* Zr2Sc2Co3Ga (P4/mmm), 4 + 4 superlattice: PBEsol+DMFT Sommerfeld coefficient γ 21.888 mJ/(mol K²)
* RhPd14In (#38): r²SCAN energy above the convex hull 43 meV atom⁻¹, cohesive energy (E_coh) 4.16 eV atom⁻¹, density of states at the Fermi level 1.13 per eV per atom, bare Sommerfeld coefficient 42.6 mJ/(mol K²), volumetric mass density 11.68 g cm⁻³